Computed values

BaMnSn2Se4 (space group Cmcm) | r²SCAN+rVV10 | largest spin moment within a sphere 4.16 μB
Zr2MnNi2 (space group Immm) | r2SCAN | largest spin moment within a sphere 3.45 μB